Calculated properties

According to r²SCAN, Bi4MgRh6 [P-6m2] has a density of states at the Fermi level of 0.56 per eV per atom.
According to r²SCAN+rVV10, SrPd2(111) [Fd-3m] grown on Ir(111) [Fm-3m] has an interface separation energy of 2.95 J/m^2, a shortest interfacial contact distance of 2.72 Å and a ΔΦ (SrPd2 relative to Ir) of -2.66 eV.
According to r²SCAN and r²SCAN+rVV10, CdCl3H3O [Pnma] has a static relative permittivity of 7.3.
At the r²SCAN level, Mg3Pt2Ag [Cmmm] shows a L* value of 86, a CIELAB a* of 1, a CIELAB b* of 1 and a chroma in the CIE L*a*b* colour space of 2.
According to HSE06 + SOC, free holes in AgHfInS4 [Imma] has a Seebeck coefficient S at room temperature and doping concentration 1e+18 cm⁻³ of 536 μV/K, a Seebeck coefficient S at room temperature and doping concentration 1e+19 cm⁻³ of 347 μV/K, a Seebeck coefficient S at room temperature and doping concentration 1e+20 cm⁻³ of 206 μV/K and a Seebeck coefficient S at room temperature and doping concentration 1e+21 cm⁻³ of 97 μV/K.
According to r²SCAN+rVV10, Br3Cl3Zr2 [P-62m] (at a temperature of 300 K) has a lattice thermal conductivity along the a axis of 0.54 W/m·K, a κph ∥ b of 0.54 W/m·K and a κph ∥ c of 5.5 W/m·K.
At the HSE06 + SOC level, SSe3W2 [P-6m2] shows a thermoelectric power of the undoped crystal parallel to the a axis at 600 K of -157 μV/K and a thermoelectric power of the undoped crystal parallel to the a axis at 900 K of -113 μV/K.
At the HISS+SOC level, AuInNi [Imma] ([010] axis strained uniaxially by +1%) shows a near-Fermi-level density of states (DOS, window half-width ≈ 0.2 eV) of 0.342 states/eV per atom, a total energy per atom referenced to zero strain of 0.360 meV per atom and a uniaxial normal stress (compression negative) of 0.749 GPa.
At the r²SCAN level, Au2MnAl [Fm-3m] shows an interband part of Im ε(ω) at a photon energy of 0.5 eV of 21, an interband part of Im ε(ω) at a photon energy of 0.75 eV of 22, an interband part of Im ε(ω) at a photon energy of 1 eV of 22, an interband part of Im ε(ω) at a photon energy of 1.25 eV of 19, an interband part of Im ε(ω) at a photon energy of 1.5 eV of 8.6 and an interband part of Im ε(ω) at a photon energy of 2 eV of 8.8.
At the r²SCAN level, Ho5Tl3 [I4/mcm] shows a DOS at EF with SOC of 0.49 per eV per atom.
According to Boltzmann equation in r²SCAN, CsIn(TeO3)Br2 [P-1] (temperature: 300) (remark: relaxed again to a volume 8% smaller than its try's) has a r2SCAN BTE mode-averaged phonon linewidth normalized by frequency at room temperature of 8.38 %.
At the r²SCAN level, the (110) surface plane of spinel-type AlFe2O4 (top layer a half-occupied layer of FeO2, then FeAlO2) shows a vacuum work function of 5.06 eV.
According to r²SCAN, a neutral Zn vacancy (V(Zn)) in SZn [P3m1] (under zinc-rich conditions, on the 1c site at fractional coordinates 2/3, 1/3, 0.3) has a formation energy before relaxation of 4.79 eV.
According to r²SCAN, Y3Ag2In3 [P-62m] has an yttrium electric field gradient (Vzz) of -4.04 ×10²¹ V/m², a η of the EFG at Y of 0.87, a silver electric field gradient (Vzz) of 2.69 ×10²¹ V/m², a η of the EFG at Ag of 0.00, an indium electric field gradient (Vzz) of -10.0 ×10²¹ V/m² and a η of the EFG at In of 0.12.
According to r²SCAN+rVV10, orthorhombic SeSn [Pnma] (at a temperature of 300 K) has a wavenumber below which modes carry 50% of the heat in a polycrystal with 100 nm grains of 45 cm-1 and a wavenumber below which modes carry 90% of the heat in a polycrystal with 100 nm grains of 139 cm-1.
At the r²SCAN with HSE06 band edges level, a ScRh contact on Ge(001) (remark: this method failed its lab check) shows an electron injection barrier of 0.31 eV and a hole injection barrier of 0.34 eV.
According to HSE06, BiNa2S2ScSe2 [P2/m] has a ⟨dNN⟩ (Bi site, 6-fold coordination) of 2.834 Å.
According to r²SCAN, Ru-1212 (Cu2GdO8RuSr2) [P4/mmm] has a second-order elastic constant C11 of 324 GPa, a second-order elastic constant C12 of 129 GPa, a second-order elastic constant C13 of 77.8 GPa, a second-order elastic constant C33 of 193 GPa, a second-order elastic constant C44 of 51.5 GPa and a second-order elastic constant C66 of 102 GPa.
According to r²SCAN, N2P2Th3 [R-3m] has an E_above_hull of 0.0 meV per atom, a crystal binding energy relative to isolated atoms of 6.74 eV/atom, a calculated density of 8.61 g/cm³ and a formation energy with SOC of -1.854 eV/atom.
According to Boltzmann equation in the hybrid HSE06, Ge3O8Si [Cmmm] (temperature: 300) has a HSE06-BTE ⟨κl⟩ at room temperature of 39.76 W/m·K, a smallest eigenvalue of κ_lat (HSE06, phonon BTE, T = 300 K) of 33.98 W/m·K, a max/min LTC anisotropy at room temperature (DFT-HSE06 + BTE) of 1.42, an average phonon linewidth as a percentage of frequency at room temperature from a BTE calculation at the HSE06 level of 0.79 % and a HSE06 BTE fraction of phonon thermal conductivity arising from intermode tunneling at room temperature of 1.28 %.
At the r²SCAN level, GaIrScZn [F-43m] shows an interband part of Im ε(ω) at a photon energy of 3 eV of 10 and an interband part of Im ε(ω) at a photon energy of 5 eV of 16.
At the r²SCAN level, CaCuGaY [F-43m] shows a second-order elastic constant C11 of 78.8 GPa, a second-order elastic constant C12 of 48.5 GPa and a second-order elastic constant C44 of 44.7 GPa.
According to PBEsol, CuHfPdSn [F-43m] has an average volume per atom of 16.7 Å^3/atom.
At the G0W0 from HSE06 level, GaO6Sm3 [Cmc21] (remark: 4f levels left out) shows a min. Eg^dir (G0W0, HSE06 start) of 6.43 eV and an Eg^dir − Eg (HSE06+G0W0) of 0.18 eV.
According to r²SCAN with HSE06 band edges, a Mg-on-Al substitution (Mg(Al)) in yttrium aluminum garnet (Al5O12Y3) (16a site at x = 0, y = 0, z = 0, growth conditions giving the lowest defect formation energy) has a formation energy for EF in the middle of the band gap of -0.08 eV.
According to OFR2, the (100) surface plane of AlPd2SrZn [I-4m2] (film thickness 4.2 Å) has a near-Fermi-level density of states (DOS, window half-width ≈ 0.2 eV) of 0.347 states/eV per atom.
According to r²SCAN, Mn2TiO6 [P-31m] has a formation energy of -2.32 eV/atom.
According to r²SCAN, the (100) surface plane of AlInZr2 [I4/mmm] (film thickness 6.5 Å) has a near-Fermi-level density of states (DOS, window half-width ≈ 0.2 eV) of 0.963 states/eV per atom.
According to r²SCAN+U, Ce4O3Cl4 [Pmm2] has an E_above_hull of 0.0 meV per atom and a calculated density of 5.51 g/cm³.
According to a search for hops corrected in HSE06 (with a learned potential, which alone relaxed some or all structures), MgZnSe2 [I-42d] (ion: Zn, by: vacancy, directions: 1) (remark: here with no correction for the supercell's size) has a Zn vacancy migration barrier along the lowest-energy path (HSE06) of 1.28 eV.
At the r²SCAN+rVV10 level, C7H8N2O2 [P-1] shows a shear modulus of elasticity of 5.6 GPa, an E of 14.6 GPa, a negative ratio of transverse to axial strain of 0.30, a calculated density of 1.46 g/cm³, a bulk modulus (K) of 11.1 GPa and a universal elastic anisotropy index of 8.1.
At the HISS level, a C-on-O substitution (C(O)) (site 3 of 4) in Al3La4O10 [I4/mmm] (10% C-doped) shows a near-Fermi-level density of states (DOS, window half-width ≈ 0.4 eV) of 0.116 states/eV per atom.